First-principles data

With r2SCAN+rVV10, we obtain for SnBr2 (Pnma) a cell volume (Z = 4) of 423.6 Å³.
Calculations on Si2GeO6 (C222) with SevenNet-0+D3(BJ) (machine-learned potential) yield a cell volume of 264.5 Å³, a number of atoms in the cell of 18 and a volume per atom of 14.70 Å³.
Calculations on AlGaInPAs2 (Pm) with PET-MAD-S 1.6 (machine-learned potential) yield a unit-cell volume of 285.4 Å³ and a number of formula units Z of 2.
Calculations on Tc2N (P63/mmc) with DFT-PBE yield a conventional cell volume (6 atoms) of 67.56 Å³.
With PBE+D3(BJ), we obtain for Ga4P2AsSb (Pm) a unit-cell volume of 185.9 Å³ and a number of formula units Z of 1.
Calculations on MgS (F-43m) with DFT-r2SCAN yield a unit-cell volume (Z = 4) of 181.5 Å³.
Calculations on IrCu3 (P63/mmc) with DFT-r2SCAN yield a volume of the conventional unit cell of 98.01 Å³ and a number of atoms in the cell of 8.
With DFT-r2SCAN, we obtain for Ga2Li (R-3m) a volume of the conventional unit cell (hexagonal axes) of 305.1 Å³ and a number of formula units Z of 6.
Calculations on V2Ni2O7 (C2/c) with r2SCAN+U yield a unit cell volume (44 atoms) of 582.6 Å³.
With BEEF-vdW, we obtain for Ni3B (Pnma) a cell volume of 153.8 Å³, a number of formula units Z of 4 and a volume per atom of 9.610 Å³.
Calculations on Ga2CdZn3P2N8 (P1) with SG4 yield a unit cell volume of 175.4 Å³ and a number of formula units Z of 1.
With DFT-PBEsol, we obtain for Ca3Sb2 (P-3m1) a conventional cell volume of 160.0 Å³ and a number of formula units Z of 1.
With DFT-HSE06, we obtain for Mg3Cd4S6Se (R3m) a unit cell volume (hexagonal axes) of 1040 Å³, a number of atoms in the cell of 42 and a volume per atom of 24.75 Å³.
Calculations on Ac2SeTeF2 (P-3m1) with DFT-r2SCAN yield a cell volume V (6 atoms) of 149.2 Å³.
Calculations on Ni7Hf4Ge6 (Im-3m) with PET-OMat-S (machine-learned potential) yield a unit cell volume (34 atoms) of 492.4 Å³ and a volume per atom of 14.48 Å³.
With DFT-r2SCAN, we obtain for NiPSe (P213) a volume of the conventional unit cell (Z = 4) of 185.0 Å³ and a volume per atom of 15.42 Å³.
Calculations on CaCl2-type CaBr2 with revTPSS yield a conventional cell volume (Z = 2) of 201.1 Å³.
With r2SCAN+rVV10, we obtain for Pb2CaF6 (Immm) a unit cell volume (Z = 2) of 283.5 Å³.
With DFT (LDA), we obtain for Ca2SrBaO2Se2 (P3m1) a cell volume V (8 atoms) of 198.0 Å³.
With DFT-r2SCAN, we obtain for GaInAg2Te4 (I-4) a conventional cell volume (16 atoms) of 518.0 Å³.
Calculations on LiNaAsPN4 (I-4) with DFT-PBEsol yield a cell volume V (16 atoms) of 174.8 Å³.
Calculations on RuGa2 (Fddd) with PET-OMat (a learned potential that was trained on PBE), at its own relaxed structure and not DFT's yield a conventional cell volume (24 atoms) of 347.8 Å³ and a volume per atom of 14.49 Å³.
Calculations on AlZn4Ni15 (P4/mmm) with DFT-r2SCAN yield a cell volume of 220.2 Å³ and a number of atoms in the cell of 20.
Calculations on La2MgSiSe6 (R-3) with SevenNet-l3i5 (machine-learned potential) yield a unit cell volume (hexagonal axes) of 771.7 Å³, a number of formula units Z of 3 and a volume per atom of 25.72 Å³.
With DFT-PBE, we obtain for InPdCa2 (Fm-3m) a unit cell volume of 406.9 Å³ and a number of atoms in the cell of 16.
With PET-OMAD-S (machine-learned potential), we obtain for Lu3Ag2Al (P-3m1) a unit cell volume of 129.6 Å³ and a number of atoms in the cell of 6.
Calculations on AlGaP2 (Cm) with DFT-r2SCAN yield a unit cell volume of 326.8 Å³ and a number of formula units Z of 4.
Calculations on C6H6Br2N2O (P-1) with rVV10 yield a unit cell volume of 402.4 Å³ and a number of atoms in the cell of 34.
Calculations on ZnO (F-43m) with SevenNet-0+D3(BJ) (machine-learned potential) yield a volume of the unit cell of 97.17 Å³, a number of formula units Z of 4 and a volume per atom of 12.15 Å³.
With r2SCAN+rVV10, we obtain for Pt2ZrSe4 (C2/m) a cell volume of 611.0 Å³ and a number of atoms in the cell of 28.
Calculations on Ga2Pt2Rh (P-3m1) with DFT (LDA) yield a unit cell volume of 75.14 Å³ and a number of formula units Z of 1.
Calculations on Ni3PtSiGe3 (Pm) with DFT-PBEsol yield a cell volume V of 108.9 Å³ and a number of atoms in the cell of 8.